When tetragonal Pt₄In (#83) is calculated with r2SCAN, the area-weighted mean surface energy from the Wulff construction is 1.49 J m-2, the dominant facet family's share of the equilibrium crystal shape (ECS) area is 73 %, the ECS flatness is 1, the elongation of the Wulff shape is 1.01, the equilibrium morphology sphericity is 0.91 and the formation energy ΔEf for a 5 nm crystallite is -0.134 eV atom⁻¹.

We ran r2SCAN on Hf7TeO16 (P21) and found that its area-weighted mean surface energy from the Wulff construction is 0.71 J m-2, its dominant facet family's share of the equilibrium crystal shape (ECS) area is 62 % and its ECS flatness is 3.41.